Simulation summary

tetragonal potassium azide [I4/mcm, No. 140]
functional: vdW-DF-cx
volume of the unit cell: 264.3 Å³
number of atoms in the cell: 16

GaB2NSb2 [P3m1, No. 156]
functional: BLYP
volume of the unit cell (Z = 1): 105.7 Å³
volume per atom: 17.62 Å³

CsPaTe3 [Pm-3m, No. 221]
functional: r²SCAN+rVV10
volume of the unit cell (Z = 1): 206.6 Å³

SnF3 [R-3]
functional: r²SCAN+rVV10
volume of the unit cell (hexagonal axes, 24 atoms): 379.4 Å³

C4Cl4S3 [P-1]
functional: rVV10
volume of the unit cell: 446.8 Å³
number of atoms in the cell: 22
volume per atom: 20.31 Å³

YVSe4 [I41/amd]
functional: PBEsol
volume of the unit cell: 642.4 Å³
number of formula units Z: 4

MgZrTeO6 [P-31c, No. 163]
functional: r²SCAN
volume of the unit cell (Z = 2): 215.8 Å³

Hf3TiN [C2/m, No. 12]
functional: r²SCAN
volume of the unit cell: 352.4 Å³
number of atoms in the cell: 20

CsNiI3 [P63/mmc]
functional: PBE
volume of the unit cell: 394.6 Å³
number of formula units Z: 2

Mn2Fe2Co3 [R3m, No. 160]
functional: MEAM (force field)
volume of the unit cell (hexagonal axes, 21 atoms): 245.1 Å³

Fe2CuNi5 [Pmmm, No. 47]
functional: SevenNet-0 (machine-learned potential)
volume of the unit cell (Z = 1): 89.47 Å³

triberyllium dinitride [Cmc21, No. 36]
functional: r²SCAN
volume of the unit cell: 208.8 Å³
number of formula units Z: 4

elemental tantalum [Fd-3m, No. 227]
functional: MACE-MPA-0 (machine-learned potential)
volume of the unit cell: 453.7 Å³
number of atoms in the cell: 24
volume per atom: 18.90 Å³

Zn4C3 [R-3m, No. 166]
functional: PET-OMAD-S (machine-learned potential)
volume of the unit cell (hexagonal axes): 251.2 Å³
number of formula units Z: 3
volume per atom: 11.96 Å³

MnTcO4Cl [C2/m, No. 12]
functional: r²SCAN+U
volume of the unit cell: 520.0 Å³
number of formula units Z: 4
volume per atom: 18.57 Å³

Zr10N11 [P-3m1, No. 164]
functional: r²SCAN
volume of the unit cell (21 atoms): 256.8 Å³
volume per atom: 12.23 Å³

TlZnSbBr6 [P312, No. 149]
functional: PBEsol
volume of the unit cell (9 atoms): 299.4 Å³

MoSe2 [P21/m]
functional: MACE-MPA-0+D3(BJ) (machine-learned potential)
volume of the unit cell (12 atoms): 242.7 Å³
volume per atom: 20.23 Å³

ZrTa2N3 [I4/mmm, No. 139]
functional: SevenNet-0 (machine-learned potential)
volume of the unit cell (12 atoms): 138.9 Å³

Ra2BiFeS5 [Pnma, No. 62]
functional: r²SCAN+rVV10
volume of the unit cell (36 atoms): 1007 Å³

1T-zirconium(IV) selenide
functional: optB88-vdW
volume of the unit cell (Z = 1): 77.28 Å³

K5Ni2F11 [P4mm, No. 99]
functional: r²SCAN+U
volume of the unit cell (Z = 1): 286.9 Å³

Hg4Mg2SeTe5 [Cm]
functional: r²SCAN
volume of the unit cell (24 atoms): 809.3 Å³

Ba3Mg9Zn2 [Immm, No. 71]
functional: r²SCAN
volume of the unit cell: 839.2 Å³
number of atoms in the cell: 28